DFT results

1. Pb₇SiO₁₆ (Immm): r²SCAN cell volume V 635.0 Å³, number of formula units Z 2
2. Cs2PdTeO6 (P-3m1): PBEsol cell volume V 189.3 Å³, number of atoms in the cell 10
3. ZrTi₂Ru (P4/mmm): PET-OMat-S (machine-learned potential) cell volume V (4 atoms) 69.10 Å³, volume per atom 17.28 Å³
4. CoAsO₄ (Cmmm): r²SCAN cell volume V 106.4 Å³, number of formula units Z 2
5. Cs₂Hf₆O₁₃ (C2/m): r²SCAN cell volume V 669.5 Å³, number of atoms in the cell 42
6. InGa₅P₆ (R3): PBEsol+D3(BJ) cell volume V (hexagonal axes) 731.2 Å³, number of formula units Z 3
7. RbNa₃Ca₄Cl₁₂ (Im3̄): r2SCAN+rVV10 cell volume V 1069 Å³, number of formula units Z 2, volume per atom 26.73 Å³
8. Ge₃Te₂Se (P3̄m1): r2SCAN+rVV10 cell volume V 147.5 Å³, number of formula units Z 1
9. Ca₃SnF₂ (Pnma): r²SCAN cell volume V 548.6 Å³, number of atoms in the cell 24
10. Ge₂Sb₂Se₅ (Cm): MACE-MPA-0 (machine-learned potential) cell volume V (Z = 2) 505.9 Å³
11. Rb4SiCN4 (C2/m): PET-MAD-S 1.6 (machine-learned potential) cell volume V 462.1 Å³, number of atoms in the cell 20
12. AuCdGaTe₃ (P1): MACE-MPA-0 (machine-learned potential) cell volume V (6 atoms) 198.4 Å³, volume per atom 33.07 Å³
13. NbP (niobium monophosphide) (I4₁md): MACE-MPA-0+D3(BJ) (machine-learned potential) cell volume V (Z = 4) 120.5 Å³
14. GaAl₄P₄Sb (C2): PBEsol cell volume V 438.5 Å³, number of atoms in the cell 20, volume per atom 21.93 Å³
15. AlHf3N5 (P-31m): r²SCAN cell volume V 284.4 Å³, number of formula units Z 2, volume per atom 15.80 Å³
16. cubic K2TeBr6 (Fm-3m): r²SCAN cell volume V (Z = 4) 1245 Å³
17. Sc₃Ru (Immm): r²SCAN cell volume V (8 atoms) 162.9 Å³
18. Mg2ZnCd3O6 (Cm): SevenNet-l3i5 (machine-learned potential) cell volume V 349.1 Å³, number of formula units Z 2
19. MgGa₃ (Pm3̄m): r²SCAN cell volume V (4 atoms) 70.95 Å³, volume per atom 17.74 Å³
20. ZnCdSe2 (P3m1): PET-OMAD-S (machine-learned potential) cell volume V 100.8 Å³, number of atoms in the cell 4
21. V₆Mo₅Rh (Immm): r²SCAN cell volume V 339.1 Å³, number of atoms in the cell 24, volume per atom 14.13 Å³
22. ZnMoN2 (P63/mmc): r²SCAN cell volume V (8 atoms) 78.16 Å³, volume per atom 9.770 Å³
23. PdPtF6 (P-31c): PBE cell volume V 221.4 Å³, number of atoms in the cell 16
24. CsBrF (I4/mmm): HSE06+D3 cell volume V (12 atoms) 356.8 Å³